| Compound | Space group | Method | Result |
|---|---|---|---|
| Li4AsF | Cmc21 | r²SCAN | density of states effective mass for electrons 1.1 m₀; effective conduction band density of states (300 K) 2.8e+19 cm⁻³; energy difference between the first and second conduction bands 0.50 eV; hole effective mass mp* 0.55 m₀; valence band DOS mass 0.91 m₀; valence band effective density of states Nv at 300 K 2.2e+19 cm⁻³ |
| Rb3NaU3Se8 | C2/m | r²SCAN+rVV10 | density of states effective mass for electrons 5.6 m₀; effective conduction band density of states (300 K) 3.3e+20 cm⁻³; energy difference from the first conduction band to the next with the same spin 0.00 eV; ΔE from CBM to opposite-spin CBM 1.08 eV; hole effective mass mp* 11 m₀; valence band DOS mass 5.7 m₀ |
| rhombohedral CeNa₂RbBr₆ | R3, rhombohedral | r²SCAN+U | density of states effective mass for electrons 38 m₀; effective conduction band density of states (300 K) 5.9e+21 cm⁻³; energy difference from the first conduction band to the next with the same spin 0.00 eV; ΔE from CBM to opposite-spin CBM 0.86 eV; valence band DOS mass 23 m₀; valence band effective density of states Nv at 300 K 2.7e+21 cm⁻³ |
| SrAuScSe3 | Cmcm | r²SCAN | density of states effective mass for electrons 1.3 m₀; effective conduction band density of states (300 K) 3.7e+19 cm⁻³; energy difference between the first and second conduction bands 0.00 eV; hole effective mass mp* 0.69 m₀; valence band DOS mass 0.98 m₀; valence band effective density of states Nv at 300 K 2.4e+19 cm⁻³ |
| monoclinic HgLiCsF₄ | P2₁/m, monoclinic | r²SCAN | density of states effective mass for electrons 0.69 m₀; effective conduction band density of states (300 K) 1.4e+19 cm⁻³; energy difference between the first and second conduction bands 2.08 eV; hole effective mass mp* 17 m₀; valence band DOS mass 19 m₀; valence band effective density of states Nv at 300 K 2e+21 cm⁻³ |
| stannite-type copper zinc silicon sulfide | - | r²SCAN | density of states effective mass for electrons 0.25 m₀; effective conduction band density of states (300 K) 3.2e+18 cm⁻³; energy difference between the first and second conduction bands 0.56 eV; hole effective mass mp* 0.99 m₀; valence band DOS mass 1.8 m₀; valence band effective density of states Nv at 300 K 6.2e+19 cm⁻³ |
| rhombohedral AgBa₂O₂F | R-3m, rhombohedral | r²SCAN | density of states effective mass for electrons 1.8 m₀; effective conduction band density of states (300 K) 6.1e+19 cm⁻³; energy difference between the first and second conduction bands 1.64 eV; hole effective mass mp* 6.9 m₀; valence band DOS mass 18 m₀; valence band effective density of states Nv at 300 K 2e+21 cm⁻³ |
| triclinic Mg₃Mo₂O₁₁Se | P-1, triclinic | r²SCAN | density of states effective mass for electrons 9.8 m₀; effective conduction band density of states (300 K) 7.7e+20 cm⁻³; energy difference between the first and second conduction bands 0.05 eV; hole effective mass mp* 21 m₀; valence band DOS mass 13 m₀; valence band effective density of states Nv at 300 K 1.2e+21 cm⁻³ |
| rhombohedral BiCa₂At | R-3m, rhombohedral | r²SCAN+rVV10 | density of states effective mass for electrons 0.19 m₀; effective conduction band density of states (300 K) 2e+18 cm⁻³; energy difference between the first and second conduction bands 1.35 eV; hole effective mass mp* 1.0 m₀; valence band DOS mass 1.6 m₀; valence band effective density of states Nv at 300 K 5e+19 cm⁻³ |
| trigonal C₆H₁₈Cl₂MnN₁₈O₄ | P3, trigonal | r²SCAN+rVV10 | density of states effective mass for electrons 11 m₀; effective conduction band density of states (300 K) 9.6e+20 cm⁻³; energy difference from the first conduction band to the next with the same spin 0.00 eV; ΔE from CBM to opposite-spin CBM 0.40 eV; valence band DOS mass 24 m₀; valence band effective density of states Nv at 300 K 3e+21 cm⁻³ |
| double perovskite Ba2CdWO6 | Fm-3m | r²SCAN | density of states effective mass for electrons 4.0 m₀; effective conduction band density of states (300 K) 2e+20 cm⁻³; energy difference between the first and second conduction bands 0.59 eV; hole effective mass mp* 0.83 m₀; valence band DOS mass 9.2 m₀; valence band effective density of states Nv at 300 K 7e+20 cm⁻³ |
| tetragonal Ca₂Rb₂CsF₇ | I4/mmm, tetragonal | r²SCAN | density of states effective mass for electrons 0.59 m₀; effective conduction band density of states (300 K) 1.2e+19 cm⁻³; energy difference between the first and second conduction bands 1.26 eV; hole effective mass mp* 16 m₀; valence band DOS mass 16 m₀; valence band effective density of states Nv at 300 K 1.7e+21 cm⁻³ |